crystal	symmetry	system	functional	remark	lattice thermal conductivity κ$_L$ [W/m·K]	isotopically pure lattice thermal conductivity [W/m·K]	polycrystalline lattice thermal conductivity (100 nm grain size) [W/m·K]	thermal diffusivity due to phonons [mm²/s]	isochoric volumetric heat capacity [MJ/(m³ K)]	heat-capacity-weighted anharmonic linewidth (% of frequency)
La$_2$MnCuAs$_2$O$_2$	P$\bar{4}$m2	T = 600 K	DFT-r2SCAN	metallic, and in good metals electrons carry most of the heat; the lattice part leaves out scattering by electrons, so may be too high	2.9	2.9	2.3	1.3	2.17	4.7
AcTiAsO$_2$	Cmcm	T = 600 K	DFT-r2SCAN	metallic, and in good metals electrons carry most of the heat; the lattice part leaves out scattering by electrons, so may be too high	1.8	1.8	1.5	0.75	2.35	7.4